When TlCu2Se3 [Cc] is calculated with HSE, the magnetic moment is 0.00 μB per formula unit.

We ran r2SCAN+rVV10 on Cs2Cu4Te3S12 [R3] and found that its net magnetic moment is 0.00 μB/formula unit.

When Ta2Ru3Ga [P4/mmm] is calculated with r²SCAN, the total spin moment is 0.00 μB/formula unit.

When Mg4NiSTe4 [I-4] is calculated with rVV10+SOC (remark: another spin order may be lower), the total magnetization per formula unit is 1.95 μB.

When Ti5Co [P4/mmm] is calculated with revTPSS, the total magnetic moment is 0.35 μB per formula unit.

When La2MnFe3As4 [P-4m2] is calculated with SOGGA (remark: not the ground state), the total spin moment per formula unit is 5.12 μB.

When barium titanium sulfide (BaTiS3) [Pna21] is calculated with r2SCAN+rVV10, the magnetic moment is 0.00 μB per formula unit.

When NiIBr [R3m] is calculated with LDA (remark: another spin order may be lower), the magnetic moment is 1.93 μB/formula unit.